Crystal	Space group	System	Functional	Remark	Result
CrPd₉In₂ intermetallic	#123	-	r²SCAN	-	Fermi-level density of states 0.77 per eV per atom
Pd8As2S	C2/m	-	r²SCAN	-	3p orbital population per S atom (occupied states) 4.4; S 3p-band center vs. EF (occupied states) -5.58 eV
Ba2TeSe2	I4/mmm	interstitial H, in the growth that favours it most	r²SCAN+rVV10 with HSE06 band edges	-	defect formation energy at mid-gap 1.76 eV
Bi₂Mg₄O₉ (bismuth magnesium oxide)	#165	Va_Mg center, Wyckoff 4d, x = 1/3, y = 2/3, z = 0.31, equilibrium with the decomposition phases	r²SCAN with HSE06 band edges	further charges may be stable	formation energy in the +3 charge state with the Fermi level at the valence band maximum 0.67 eV; formation energy in the +2 charge state with the Fermi level at the valence band maximum 1.50 eV; formation energy in the +1 charge state with the Fermi level at the valence band maximum 2.34 eV; formation energy in the 0 charge state with the Fermi level at the valence band maximum 3.83 eV; formation energy in the -1 charge state with the Fermi level at the valence band maximum 5.23 eV; formation energy in the -2 charge state with the Fermi level at the valence band maximum 6.92 eV
Fe₃Ti₂Si (iron titanium silicide)	#164	-	PET-OMAD-S (machine-learned potential)	-	bulk modulus B 213 GPa
MgHf₂Rh₄Sn intermetallic	#166	-	r²SCAN	-	logarithmic derivative of the magnetic moment with respect to volume 6.36; bulk modulus B 181 GPa
La₂In₃Bi₃ intermetallic	#47	-	r²SCAN+rVV10	-	interband ε2 at 0.5 eV 111; interband ε2 at 0.75 eV 79; interband ε2 at 1 eV 51; interband ε2 at 1.25 eV 36; interband ε2 at 1.5 eV 23; interband ε2 at 2 eV 17
Cs₂NpO₄ (cesium neptunium oxide)	#139	-	r²SCAN	-	G 24.0 GPa; modulus of elasticity in tension 61.1 GPa; Poisson's ratio 0.27; density 6.58 g/cm3; bulk modulus B 40.0 GPa; elastic anisotropy (universal index) 3.1
K₃CuZn₂F₉ (potassium copper zinc fluoride)	#12	-	HSE06	-	calculated energy band gap 4.0 eV
TeSe₂	#166	Br_Se center	r²SCAN+rVV10 with HSE06 band edges	-	(+1/0) donor level above the valence band 0.41 eV; (+1/0) donor level below the conduction band 0.00 eV
MnIr2Al	Fm-3m	on the lattice of MnCo2Al	HSE06	-	lowest ω_opt(Γ) (< 0 if imaginary) 168.1 cm⁻¹
CsBF₄	#62	Si_B center, in the growth environment that most promotes this defect	r²SCAN with HSE06 band edges	-	defect formation energy at mid-gap -0.03 eV